First-principles data

derived from G0W0 with the Wannier-Mott model (from r2SCAN) predicts that α-TiNBr (space group Pmmn) has a calculated mismatch between the optical gap and 2.1 eV of 0.64 eV.